We ran VASP (PBEsol, Makov-Payne) on 10^19.5 cm⁻³ Si in AlGaN with 90% Al, grown at 1300 °C and Δμ(N) = −1.1 eV and found that its common logarithm of the number of conduction electrons per cubic centimetre is 19.23, its common logarithm of the number of immobile negative charges per cubic centimetre is 18.35 and its supersaturation μ − μ_sat of the donor species is 0.174 eV.